| formula | symmetry | case | theory | remark | energy relative to the Cmm2 order [meV/atom] |
|---|---|---|---|---|---|
| InGa₃P₂Sb₂ | Cmm2 | P1-ordered | TM | doubtful: it includes the strain energy of another functional's geometry | 0.004 |